Computed values

## Ge2Sb2Se5 (Cm, No. 8)
LDA results
conventional cell volume: 442.4 Å³
number of formula units Z: 2

## NbSi7C8 (Cm, No. 8)
GFN1-xTB (tight binding) results
conventional cell volume: 371.3 Å³
number of atoms in the cell: 32

## nevskite (bismuth monoselenide)
r2SCAN+D4 results
conventional cell volume: 364.3 Å³
number of atoms in the cell: 12

## Zr2S3Se (P3m1)
PBE+D3(BJ) results
conventional cell volume (6 atoms): 135.9 Å³

## Ce2Cu2In (P4/mbm)
PET-OMat-S (machine-learned potential) results
conventional cell volume: 225.5 Å³
number of formula units Z: 2

## KTiHf2O6 (Amm2, No. 38)
SevenNet-0 (machine-learned potential) results
conventional cell volume (20 atoms): 278.6 Å³

## MgIn2HfO6 (P-3m1, No. 164)
r²SCAN results
conventional cell volume (Z = 1): 126.7 Å³
volume per atom: 12.67 Å³

## cubic double perovskite Ba2ScTaO6
HSE06 results
conventional cell volume: 555.6 Å³
number of atoms in the cell: 40

## Ti2Pd2Au2InAl (P-4m2, No. 115)
PBEsol results
conventional cell volume: 129.2 Å³
number of formula units Z: 1

## Y2Ta4In3C3 (C2/c, No. 15)
r²SCAN results
conventional cell volume (Z = 4): 830.9 Å³

## cubic calcium stannate
PET-MAD-S 1.6 (machine-learned potential) results
conventional cell volume: 64.89 Å³
number of atoms in the cell: 5

## Co2CuNi (Cmmm, No. 65)
MACE-MPA-0 (machine-learned potential) results
conventional cell volume: 89.63 Å³
number of atoms in the cell: 8